Calculated properties

When I4/mmm Bi$_{2}$O$_{2}$Se (103) with a C2/c Bi$_{2}$Se$_{3}$O$_{10}$ (110) overlayer is calculated with r2SCAN+rVV10 with HSE06 band edges, the valence band offset (Bi$_{2}$Se$_{3}$O$_{10}$ relative to Bi$_{2}$O$_{2}$Se) is -1.72 eV.
When orthorhombic Mg$_{6}$Zn$_{2}$Ga (No. 71) is calculated with r2SCAN, the enthalpy of formation is -0.07 eV per atom.
We ran r2SCAN+U shifted to the HSE06 gap on MnFe(PO4)2 (Pmn21) and found that its direct absorption edge (α = 1 μm⁻¹) is 3.05 eV, its calculated offset of the absorption onset above the band gap is 0.00 eV, its direct optical absorption coefficient α at λ = 589 nm is 0.00 per μm and its ideal PCE at 0.5 μm absorber thickness (direct transitions only) is 3.4 %.
We ran HSE06 on trigonal ScGa$_{4}$AlAs$_{6}$ (No. 156) (with the lattice vectors of ScGa$_{4}$AlP$_{6}$) and found that its calculated smallest valence-to-conduction band gap at the same k-point is 2.178 eV.
We ran r2SCAN on tetragonal WPd$_{8}$ (No. 139) and found that its W 5d projected DOS at the Fermi level (states/eV per W atom) is 0.77 and its Pd 4d projected DOS at the Fermi level (states/eV per Pd atom) is 0.53.
We ran r2SCAN+U+rVV10 on KCaFeBr5 (C2/c) and found that its maximum local spin magnetic moment μ$_{spin}$ within a sphere is 3.56 Bohr magnetons.
We ran r2SCAN on hexagonal Li$_{2}$Ca$_{3}$N$_{6}$ (No. 193) and found that its spin polarization P of the electric current (P < 0 for minority spin) is 18 %, its minimum plasma frequency over all directions is 1.50 eV, its largest principal value of the plasma frequency tensor is 4.11 eV, its ρ$_{0λ}$ is 29.5 10⁻¹⁶ Ω m², its ρλ figure of merit along the optimum axis is 12.9 10⁻¹⁶ Ω m² and its highest ρλ among the transport axes is 81.9 10⁻¹⁶ Ω m².
When orthorhombic CaAu$_{10}$Bi (No. 47) is calculated with r2SCAN, the electric field gradient (EFG) V$_{zz}$ at calcium nuclei is 2.35 ×10²¹ V/m², the Ca quadrupolar asymmetry parameter η$_{Q}$ is 0.05, the Ca quadrupolar coupling constant C$_{Q}$ (absolute value) is 2.32 MHz, the max. NQR freq. (Ca) is 0.497 MHz, the electric field gradient (EFG) V$_{zz}$ at bismuth nuclei is -19.9 ×10²¹ V/m² and the Bi quadrupolar asymmetry parameter η$_{Q}$ is 0.28.